First-principles data

Crystal & Space group & Functional & Result \\
\hline
AgCl$_6$Mn$_2$ & P$\bar{3}$1m & r²SCAN & Curie point temperature 185 K; T$_{ord}$ (mean field) 206 K; Curie-Weiss temperature θ$_{CW}$ 206 K \\
C$_7$H$_6$CuN$_5$ & P2$_1$ & r²SCAN+rVV10 & m$_h$* along b 3.9 mₑ \\